Computed values

## LaIr$_5$Si$_2$ (Immm)
r2SCAN results
bulk modulus B$_0$: 229 GPa

## K$_3$PdH$_5$ (P4/mbm), hole carriers
r2SCAN+SOC results
S (300 K, doping 1e+18 cm⁻³): 564 μV/K
S (300 K, doping 1e+19 cm⁻³): 367 μV/K
S (300 K, doping 1e+20 cm⁻³): 183 μV/K
S (300 K, doping 1e+21 cm⁻³): 60 μV/K

## CuGaO$_2$(01$\bar{1}$2) on top of cubic CdS(100)
r2SCAN+rVV10 with HSE06 band edges results
valence-band offset (CuGaO$_2$ minus CdS): 0.378 eV
conduction-band offset (CuGaO$_2$ minus CdS): 0.708 eV

## Zn$_2$SiO$_4$ (I$\bar{4}$2m)
r2SCAN results
hole effective mass in the ab plane: 2.2 m₀
hole eff. mass (c direction): 1.6 m₀